Computed values

Crystal & Space group & Theory & Result \\
\hline
Cs2RbK3Br6 & C2/m & r2SCAN+rVV10 & mean Bader charge (Cs) 0.82 e; mean Bader charge (Rb) 0.84 e; mean Bader charge (K) 0.84 e; mean Bader charge (Br) -0.84 e \\
Rb2AgH3 & Fmmm & r2SCAN+rVV10 & mean Bader charge (Rb) 0.80 e; mean Bader charge (Ag) -0.03 e; mean Bader charge (H) -0.52 e \\
tetragonal NiSr2N2 & I4/mmm & r²SCAN & mean Bader charge (Sr) 1.47 e; mean Bader charge (Ni) 0.27 e; mean Bader charge (N) -1.60 e \\
Y2Pd & I4/mmm & r²SCAN & mean Bader charge (Pd) -2.00 e \\